With DFT-PBEsol, we obtain for SrBi2O6 [#162] a unit cell volume (Z = 1) of 144.1 Å³.

With DFT-PBEsol, we obtain for Nb3TiMo4 [P4/mmm] a unit cell volume of 128.4 Å³, a number of formula units Z of 1 and a volume per atom of 16.05 Å³.

Calculations on Y4SbO4Br [Cmmm] with r2SCAN+rVV10 yield a unit-cell volume (Z = 2) of 373.4 Å³.

With PET-OMat-S (machine-learned potential), we obtain for TiVO3 [#161] a conventional cell volume (hexagonal axes) of 328.0 Å³ and a number of atoms in the cell of 30.

With DFT (r2SCAN), we obtain for Mg2Au2Bi [#127] a conventional cell volume (10 atoms) of 206.3 Å³.

With hybrid DFT (HSE06), we obtain for maricite-type AgMgVO4 a unit cell volume of 338.5 Å³, a number of formula units Z of 4 and a volume per atom of 12.09 Å³.

With DFT (r2SCAN), we obtain for BaCaMgWN4 [#14] a unit-cell volume (32 atoms) of 510.1 Å³.

Calculations on Al3B5N8 [#25] with rev-vdW-DF2 yield a volume of the unit cell (16 atoms) of 171.7 Å³.

Calculations on Pt6Si2B [#189] with DFT (r2SCAN) yield a cell volume of 123.7 Å³ and a number of atoms in the cell of 9.

Calculations on C15 GdRh2 with B3LYP yield a cell volume of 442.3 Å³ and a number of atoms in the cell of 24.

With MACE-MPA-0 (machine-learned potential), we obtain for layered perovskite Sr2VO4 a cell volume V (14 atoms) of 192.4 Å³.

With SG4, we obtain for InBiO2 [#166] a unit-cell volume (hexagonal axes, Z = 3) of 200.4 Å³.

Calculations on WTaSeTe3 [#156] with vdW-DF2 yield a unit cell volume of 176.1 Å³ and a number of atoms in the cell of 6.

Calculations on Mg3Hf2Pd3 [#99] with DFT (r2SCAN) yield a unit-cell volume (Z = 1) of 142.2 Å³.

Calculations on CoNiPt2 [#123] with r2SCAN+rVV10 yield a cell volume V of 52.60 Å³ and a number of formula units Z of 1.

With DFT (r2SCAN), we obtain for Th5Be4Ga2Si5 [#156] a unit cell volume of 633.9 Å³, a number of formula units Z of 2 and a volume per atom of 19.81 Å³.

Calculations on PbCdTeO6 [P312] with DFT (r2SCAN) yield a unit cell volume of 121.2 Å³ and a number of formula units Z of 1.

Calculations on ordered Al0.75Ga0.25N [#8] with DFT-PBEsol yield a volume of the unit cell (16 atoms) of 171.0 Å³.

With vdW-DF3-opt2, we obtain for Hf3Te2 [I4/mmm] a unit cell volume of 243.6 Å³, a number of formula units Z of 2 and a volume per atom of 24.36 Å³.

With EAM (force field), we obtain for Fe4Pt5Ni4 [#87] a cell volume of 317.7 Å³ and a number of formula units Z of 2.

Calculations on AuVO3 [Cmcm] with DFT (r2SCAN) yield a unit-cell volume of 649.6 Å³, a number of atoms in the cell of 40 and a volume per atom of 16.24 Å³.

Calculations on indium(I) iodide (InI) [#63] with MACE-MPA-0 (a learned potential that was trained on PBE), at its own relaxed structure and not DFT's yield a unit cell volume of 320.7 Å³ and a number of atoms in the cell of 8.

Calculations on dolomite-type BaB2SnO6 with WC yield a conventional cell volume (hexagonal axes) of 390.9 Å³ and a number of formula units Z of 3.

With r2SCAN+D3(BJ), we obtain for titanium tetrabromide (TiBr4) [#15] a unit cell volume of 585.0 Å³ and a number of atoms in the cell of 20.

Calculations on Ba2TeSe [#166] with r2SCAN+rVV10 yield a unit cell volume (hexagonal axes) of 473.8 Å³ and a number of formula units Z of 3.

With PBE0, we obtain for lead carbonate (PbCO3) [#167] a volume of the unit cell (hexagonal axes) of 450.6 Å³ and a number of formula units Z of 6.

With DFT (r2SCAN), we obtain for Zn4BeS5 [#82] a cell volume (20 atoms) of 368.2 Å³ and a volume per atom of 18.41 Å³.

With DFT (r2SCAN), we obtain for MnNi2 [#12] a volume of the conventional unit cell of 138.7 Å³ and a number of atoms in the cell of 12.

With DFT (LDA), we obtain for GaSCl [#11] a unit cell volume of 133.2 Å³ and a number of formula units Z of 2.

With DFT-PBEsol, we obtain for B20 PdAl a unit cell volume (8 atoms) of 114.2 Å³.

Calculations on W3Ta [#40] with DFT (r2SCAN) yield a unit-cell volume of 265.6 Å³, a number of formula units Z of 4 and a volume per atom of 16.60 Å³.

With DFT (r2SCAN), we obtain for β-quartz germanium dioxide a unit cell volume (Z = 3) of 147.0 Å³.